Simulation summary

* ErTl<sub>2</sub>F<sub>5</sub> (Immm): r²SCAN shifted to the HSE06 gap (remark: 4f levels left out) onset of direct absorption at 1 per μm 5.30 eV, computed onset above band gap 0.42 eV, onset of direct absorption at 10 per μm 5.55 eV, direct absorption at 589 nm 0.00 per μm, efficiency of an ideal solar cell 0.5 μm thick by direct absorption 0.0 %
* rhombohedral PZT (PZT 75/25) (R3c): r2SCAN meta-GGA magnetic moment 0.00 μB/atom
* LaYCrO6 (P-1): r2SCAN meta-GGA volume 13.2 Å³/atom
* SnIn<sub>5</sub>Sr<sub>5</sub> (P-6m2): r2SCAN meta-GGA unscreened plasma energy of free electrons 2.29 eV, least unscreened plasma energy over polarisations 1.95 eV, lowest plasmon 10.73 eV, plasmonic quality −ε1/ε2 at 633 nm 0.12, sunlight absorbed by an opaque piece 42 %, daylight through a 10 nm film 24 %
* Y2Ni2Sb (P4/mbm): r2SCAN meta-GGA resistivity times mean free path along worst axis 24.2 ×10⁻¹⁶ Ω m²
* InCuSeS (010) (Cc), CuS-terminated, with In beneath, from the bulk band edges: r2SCAN meta-GGA surface ionization energy 5.13 eV
* Ba<sub>6</sub>Ge<sub>5</sub>N<sub>2</sub> (Pmmn): r2SCAN meta-GGA states at the Fermi level 0.19 per eV per atom
* Nb2Rh2InBi (I-42d): r2SCAN meta-GGA energy above hull 13 meV/atom, cohesive energy 5.10 eV/atom, density 9.85 g/cm³, formation energy with spin-orbit coupling -0.335 eV/atom
* tremolite (Ca<sub>2</sub>Mg<sub>5</sub>Si<sub>8</sub>O<sub>24</sub>H<sub>2</sub>): r2SCAN meta-GGA rms displacement at 298 K (O, a) 0.078 Å, rms displacement at 298 K (O, b) 0.082 Å, rms displacement at 298 K (O, c) 0.079 Å
* D019 Ti3Sn (P63/mmc): PET-MAD-S 1.6 (machine-learned potential) formation energy -0.33 eV/atom
* CuRu3O8 (Cmmm): r²SCAN+U, under hydrostatic pressure bulk modulus under hydrostatic pressure 220 GPa
* Cu<sub>6</sub>BaP<sub>4</sub> (I4/mmm): r2SCAN meta-GGA bulk modulus 92 GPa
* SrIn2S4 (Cccm): r²SCAN+rVV10 (remark: without LO-TO splitting) highest zone-center phonon 373 cm-1
* Ba2SrB18 (P4/mmm): r2SCAN meta-GGA bulk modulus 151 GPa
* Pt<sub>4</sub>Ni<sub>4</sub>V (P1): r2SCAN meta-GGA sizes of spin moments (with spin-orbit coupling, V) 0.75 μB, sizes of spin moments (with spin-orbit coupling, Ni) 0.70 μB, sizes of spin moments (with spin-orbit coupling, Pt) 0.19 μB, net spin moment (with spin-orbit coupling) 2.42 μB per formula unit
* La<sub>2</sub>SeSF<sub>2</sub> (P4mm): r2SCAN meta-GGA electronic permittivity 5.52, ionic permittivity 12.2, refractive index 2.35, birefringence 0.261, reflectance below the gap 0.162, electronic polarisability 17.1 Å³ per formula unit